Calculated properties

AlBiGaScO<sub>6</sub> (space group R3); PBEsol; unit cell volume (hexagonal axes, 30 atoms) 328.6 Å³
GaTl<sub>3</sub>F<sub>6</sub> (space group P-31c); PBE; unit cell volume 428.6 Å³; number of formula units Z 2
Ga<sub>2</sub>ZnMgSr (space group I-4m2); HISS; unit cell volume 222.8 Å³; number of atoms in the cell 10; volume per atom 22.27 Å³
rocksalt ScAs (space group Fm-3m); r2SCAN+rVV10; unit cell volume 163.3 Å³; number of atoms in the cell 8
Ru<sub>2</sub>LaSi<sub>2</sub>N (space group I4/mmm); HISS; unit cell volume (Z = 2) 188.0 Å³
ZrHfSi<sub>2</sub>O<sub>8</sub> (space group C222); SevenNet-0+D3(BJ) (machine-learned potential); unit cell volume 279.1 Å³; number of atoms in the cell 24
Hf2InC (space group R3m); r2SCAN; unit cell volume (hexagonal axes, 12 atoms) 211.3 Å³
Ga<sub>2</sub>Se<sub>3</sub> (space group P6<sub>1</sub>22); PBEsol; unit cell volume 738.1 Å³; number of formula units Z 6